First-principles data

At the r²SCAN + spin-orbit coupling level, MnCr₂Te₄ (space group Fd3̄m) shows an orbital moments (spins along a, Mn) of 0.027 μB, an orbital moments (spins along a, Cr) of 0.015 μB and an orbital moments (spins along a, Te) of 0.012 μB.